crystal, space group, functional, result
LaPtAuGa2, "P4/nmm, No. 129", PBEsol+SOC, ΔSC 0.37 meV; superconducting gap spread 18 %; London length λL 63 nm; superconducting coherence length 150 nm; Sommerfeld constant γ including the electron-phonon factor (1 + λ) 12 mJ/(K² mol of formula units); total DOS at the Fermi level (both spins) 0.59 per eV per atom
Sc3PtZn2, P-3m1, PBEsol+SOC, ΔSC 0.19 meV; superconducting gap spread 41 %; London length λL 68 nm; superconducting coherence length 240 nm; Sommerfeld constant γ including the electron-phonon factor (1 + λ) 17 mJ/(K² mol of formula units); total DOS at the Fermi level (both spins) 0.77 per eV per atom
YNiGa4, "Cmcm, No. 63", r2SCAN meta-GGA, ΔSC 0.087 meV; London length λL 49 nm; superconducting coherence length 1100 nm; Sommerfeld constant γ including the electron-phonon factor (1 + λ) 6.4 mJ/(K² mol of formula units); total DOS at the Fermi level (both spins) 0.31 per eV per atom; unscreened plasma energy ħω_pl 4.8 eV
dihafnium nitride (Hf2N), "P-3m1, No. 164", r2SCAN meta-GGA, ΔSC 0.41 meV; superconducting gap spread 54 %; London length λL 59 nm; superconducting coherence length 130 nm; Sommerfeld constant γ including the electron-phonon factor (1 + λ) 7.8 mJ/(K² mol of formula units); total DOS at the Fermi level (both spins) 0.69 per eV per atom